Computed values

At the r²SCAN level, strontium aluminum tantalate in P4/mmm shows an elastic shear modulus of 124 GPa, an elastic modulus (E) of 304 GPa, a Poisson's ratio of 0.23, a density of 6.61 g/cm3, a B of 185 GPa and an elastic anisotropy index Aᵁ of 0.06. At the r²SCAN level, an O monovacancy complexed with a Ti monovacancy (V_O–V_Ti) in rutile titanium(IV) oxide in P4_2/mnm (remark: sensitive to the host's soft mode; the host may rearrange around v_O–v_Ti(0)) shows a metastable ε(0/−1) − Ev of 0.36 eV. According to r²SCAN, La3Ga4Ge in I4/mcm has an ε″ (interband, 0.5 eV) of 76, an ε″ (interband, 0.75 eV) of 51, an ε″ (interband, 1 eV) of 26, an ε″ (interband, 1.25 eV) of 23, an ε″ (interband, 1.5 eV) of 19 and an ε″ (interband, 2 eV) of 17. According to r²SCAN, AlZn2La8 in C2/m has a g(EF) of 0.96 per eV per atom.